Q: What does r2SCAN+rVV10 give for In3Sb [#194]?
A: The energy above hull is 137 meV/atom, the cohesive energy is 2.65 eV/atom, the states at Fermi level is 0.28 per eV per atom, the unenhanced Sommerfeld coefficient is 2.64 mJ/(mol K²), the density is 7.20 g/cm³ and the formation energy with spin-orbit coupling is 0.038 eV/atom.

Q: What does r2SCAN meta-GGA give for Ta6CrRu [#139]?
A: The energy above hull is 33 meV/atom, the cohesive energy is 7.33 eV/atom, the states at Fermi level is 0.57 per eV per atom, the unenhanced Sommerfeld coefficient is 10.72 mJ/(mol K²), the density is 15.49 g/cm³ and the formation energy with spin-orbit coupling is -0.148 eV/atom.